DFT results

* orthorhombic ordered Al₀.₇₅Ga₀.₂₅P₀.₅As₀.₂₅Sb₀.₂₅ (space group Pmm2): HISS (remark: doubtful) harmonic mean of the directional hole effective masses 0.360 m_e
* hexagonal AgCuAl₂O₄ (space group P6̄m2): PBEsol+U+D3 harmonic mean of the directional hole effective masses 3.550 m_e